- Y$_2$Pd$_2$Pb (P4/mbm): DFT (r2SCAN) mean Bader charge on yttrium atoms 1.70 e, mean Bader charge on palladium atoms -1.33 e, mean Bader charge on lead atoms -0.73 e
- Hg3BeSe4 (I-42m): hybrid DFT (HSE06) theoretical direct gap E$_g$^dir 0.76 eV